With PET-MAD-S 1.6 (machine-learned potential), we obtain for Li2MgY3S6 in C2/m (+0.75% shear deformation between [001] and [010]) an E_strained − E_unstrained of 0.111 meV per atom and a shear component of the stress tensor of 0.254 GPa. With SevenNet-l3i5 (machine-learned potential), we obtain for Ba2RuAlO6 in Fm-3m (+3% shear deformation between [110] and [001]) (remark: not the ground state) an E_strained − E_unstrained of 3.823 meV per atom and a shear component of the stress tensor of 3.195 GPa. Calculations on Ag5Au2 in I4/mmm ((100) biaxial strain, ε = +1%) with SevenNet-l3i5 (machine-learned potential) yield an E_strained − E_unstrained of 1.264 meV per atom and an average in-plane stress (σxx + σyy)/2 (tensile > 0) of 1.137 GPa. With r2SCANh+SOC, we obtain for YPb2SbO6 in C2/m (+1.5% shear deformation between [001] and [010]) an E_strained − E_unstrained of 0.674 meV per atom and a shear component of the stress tensor of 1.011 GPa. With r²SCAN, we obtain for yttrium oxyorthogermanate (Y2GeO5) in Cmc21 (+2% biaxial (001) strain at constant perpendicular cell length) an E_strained − E_unstrained of 8.309 meV per atom and an average in-plane stress (σxx + σyy)/2 (tensile > 0) of 4.696 GPa. Calculations on AlGa3Te3Se in Cm ((001) biaxial strain, ε = -1%) with rev-vdW-DF2 yield an E_strained − E_unstrained of 1.835 meV per atom and an average in-plane stress (σxx + σyy)/2 (tensile > 0) of -0.937 GPa. With PET-OMat-S (machine-learned potential), we obtain for Nb2MoZn in P4/mmm (-2.25% uniaxial strain along [110], other dimensions held) an E_strained − E_unstrained of 7.453 meV per atom and a σ (uniaxial, tension positive) of -6.460 GPa. Calculations on ilmenite-type ZnTiO3 in R-3 (+1% biaxial strain in the (0001) plane) with r²SCAN yield an E_strained − E_unstrained of 2.644 meV per atom and an average in-plane stress (σxx + σyy)/2 (tensile > 0) of 4.194 GPa. Calculations on Sn5S2Se2Te in R3m ((10-10) biaxial strain, ε = -1.2%) with PET-OMat-S (machine-learned potential) yield an E_strained − E_unstrained of -0.814 meV per atom and an average in-plane stress (σxx + σyy)/2 (tensile > 0) of -0.241 GPa. Calculations on BaCa2GaO4F in I4/mcm ((001) biaxial strain, ε = -2%) with PET-OMat-S (machine-learned potential) yield an E_strained − E_unstrained of 7.192 meV per atom and an average in-plane stress (σxx + σyy)/2 (tensile > 0) of -4.229 GPa. Calculations on Ba2SrI6 in P-62m (+0.8% [11-20] uniaxial strain) with GGA-PBEsol yield an E_strained − E_unstrained of 0.196 meV per atom and a σ (uniaxial, tension positive) of 0.212 GPa. With PET-OMat-S (machine-learned potential), we obtain for MnCo5Ga2 in I4/mmm ((110) biaxial strain, ε = -1%) an E_strained − E_unstrained of 1.276 meV per atom and an average in-plane stress (σxx + σyy)/2 (tensile > 0) of -1.707 GPa. With MACE-MPA-0+D3(BJ) (machine-learned potential), we obtain for Mg2CdZnO4 in Cm (+1% biaxial strain in the (001) plane) an E_strained − E_unstrained of 1.061 meV per atom and an average in-plane stress (σxx + σyy)/2 (tensile > 0) of 1.301 GPa. Calculations on In3GaPSb3 in Pm (+4.5% shear deformation between [001] and [010]) with CAM-B3LYP yield an E_strained − E_unstrained of 7.997 meV per atom and a shear component of the stress tensor of 1.818 GPa. With r²SCAN, we obtain for magnesium orthosilicate (Mg2SiO4) in P-3m1 ((0001) biaxial strain, ε = +1%) an E_strained − E_unstrained of 1.304 meV per atom and an average in-plane stress (σxx + σyy)/2 (tensile > 0) of 2.398 GPa. Calculations on rhombohedral barium bismuthate in R-3 (uniaxial strain ∥ [0001]: -3%, transverse dimensions constant) with r²SCAN yield an E_strained − E_unstrained of 9.191 meV per atom and a σ (uniaxial, tension positive) of -5.600 GPa.